DFT results

Task: estimate the DFT (PBE) result for TaSiC2 (space group R3m).
Answer: unit cell volume (hexagonal axes) 148.9 Å³, number of atoms in the cell 12 and volume per atom 12.41 Å³